First-principles data

[DFT-PBEsol] ordered Ta0.5Nb0.5Co2 (space group #187): electronic density of states near the Fermi level (within about 0.4 eV) = 1.433 states/eV per atom, degree of spin polarisation around E_F = -5.02 %, maximum site-projected spin moment = 0.385 Bohr magnetons, total-energy difference E − E(ordered P63mc) = -0.058 meV/atom
[r2SCAN+rVV10] Sr2Pd3Sb3 (space group #71): ε_2^inter(0.5 eV) = 33, ε_2^inter(0.75 eV) = 25, ε_2^inter(1 eV) = 17, ε_2^inter(1.25 eV) = 15, ε_2^inter(1.5 eV) = 14, ε_2^inter(2 eV) = 11
[DFT-r2SCAN] CuAu-ordered Ga2AsP (space group P-4m2), neutral As vacancy, As-rich: formation energy before relaxation = 4.27 eV, total moment difference (final − initial) = 1 Bohr magnetons
[DFT-r2SCAN] Mg2Zr5O12 (space group #1): density = 5.26 g/cc, decomposition energy (negative if stable) = 32 meV/atom, cohesion energy = 7.02 eV per atom
[r2SCAN+rVV10] trigonal Ge2Sb2Te5, (01-11)-oriented surface, top layer a half-occupied layer of Te, then Te and Sb: surface energy γ = 0.5 J/m^2
[r2SCAN shifted to the HSE06 gap+SOC] CsRbKBi (space group #216): long-wavelength refractive index = 2.88, high-frequency relative permittivity = 8.32, 589 nm refractive index = 3.34, direct absorption edge (α = 1 μm⁻¹) = 0.73 eV, calculated blueshift of the absorption onset from the bandgap = 0.09 eV, direct absorption edge (α = 10 μm⁻¹) = 1.55 eV
[PBE0] Li2PbSnS2Se2 (space group #111), 67% unlike-species pairs, P2 ordering: calculated energy band gap = 3.1 eV
[WC] ordered Sr1.5Ca1.5Zn (space group #25) (remark: doubtful: it includes the strain energy of another functional's geometry): formation enthalpy = 0.0 eV per atom